Computed values

La2VMoN4 (P-6m2) by GGA-PBE -> conventional cell volume (Z = 1) 101.5 Å³